| Crystal | Space group | Method | Unit-cell volume (Z = 1) [Å³] | Volume per atom [Å³] |
|---|---|---|---|---|
| PbGe3 | P-4m2 | WC | 108.1 | 27.03 |